{"formula": "Ti5Si3", "sg": "P63/mcm", "case": "interstitial H", "xc": "DFT-PBEsol", "interstitial hydrogen binding energy [eV]": 0.74, "volume change on inserting one H atom [Å³]": -0.3, "change in the cell's net magnetic moment due to a single hydrogen interstitial [Bohr magnetons]": 0.00}
{"formula": "Ni6IrIn", "sg": "Fm-3m", "case": "H_i", "xc": "DFT-r2SCAN", "interstitial hydrogen binding energy [eV]": 0.04, "volume change on inserting one H atom [Å³]": 2.0, "loss of net moment upon insertion of a single hydrogen atom [Bohr magnetons]": -0.22}